First-principles data

C₁₄H₂₀O₂ (space group P-1, triclinic) | r2SCAN+rVV10 | hole eff. mass (a direction) 1.0 m_0 | effective hole mass along a direction tilted 10° from the c axis 13 m_0
Y2CS (space group P63/mmc) | r2SCAN | principal component of the electric field gradient at the yttrium site 0.35 ×10²¹ V/m² | (V_xx − V_yy)/V_zz at the Y site 0.00 | principal component of the electric field gradient at the carbon site 0.39 ×10²¹ V/m² | (V_xx − V_yy)/V_zz at the C site 0.00 | principal component of the electric field gradient at the sulfur site 1.56 ×10²¹ V/m² | (V_xx − V_yy)/V_zz at the S site 0.00
YAg₂Si₂ (space group I4/mmm, tetragonal), single strontium impurity atom | r2SCAN (remark: it replaces Y) | E_sol at the solubility limit 0.13 eV | solute relaxation volume 7.9 Å³ per solute atom
CaLa2Ni4Ga2 (space group C2/m), +0.75% shear strain between [001] and [010] | PBEsol | DOS near E_F (about ±0.2 eV) 0.623 states/eV per atom | elastic strain energy 0.139 meV per atom | shearing stress 0.312 GPa
La₂PdAl₁₀ (space group I4/mmm, tetragonal) | r2SCAN | mean atoms-in-molecules (AIM) basin volume for La 23.7 Å^3 | mean atoms-in-molecules (AIM) basin volume for Pd 33.6 Å^3 | mean atoms-in-molecules (AIM) basin volume for Al 17.5 Å^3
ZnInGaO4 (space group R3m), holes | HSE06 with spin–orbit coupling | S at carrier concentration 1e+18 cm⁻³ and T = 300 K 679 μV K⁻¹ | S at carrier concentration 1e+19 cm⁻³ and T = 300 K 481 μV K⁻¹ | S at carrier concentration 1e+20 cm⁻³ and T = 300 K 285 μV K⁻¹ | S at carrier concentration 1e+21 cm⁻³ and T = 300 K 99 μV K⁻¹
BaTh₂P₃ (space group P6₃/mmc, hexagonal) | r2SCAN+rVV10 | formation energy from the elements -1.6 eV atom⁻¹
Ca₄YO(BO₃)₃ (space group Cm, monoclinic) | r2SCAN | total magnetic moment per atom 0.0 μB/atom